Simulation summary

Mg$_{8}$Pt$_{2}$Ag in C2/m, No. 12 | r2SCAN | lightness (L*) 91 | color coordinate a* 1 | colour coordinate b* 0.00 | chroma in the CIE L*a*b* colour space 1